[r2SCAN] tetragonal ScTaGe (space group P4/nmm, No. 129): maximum local moment m_max = 0.25 Bohr magnetons, saturation magnetization = 0.12 T, unsigned degree of spin polarisation at E_F = 24 %, energy advantage of parallel spin alignment over the best alternative arrangement = 7 meV per magnetic atom
[r2SCAN] orthorhombic Sr₂Ir₂Zn (space group Immm, No. 71): interband contribution to ε_2 at 0.5 eV = 29, interband contribution to ε_2 at 0.75 eV = 23, interband contribution to ε_2 at 1 eV = 18, interband contribution to ε_2 at 1.25 eV = 17, interband contribution to ε_2 at 1.5 eV = 15, interband contribution to ε_2 at 2 eV = 15
[r2SCAN] rhombohedral Mg₂Au₄AlSn (space group R3̄m, No. 166): density of states at the Fermi level = 0.27 per eV per atom
[r2SCAN] RhTaO4 (space group P2): magnetic moment per atom = 0.0 μB/atom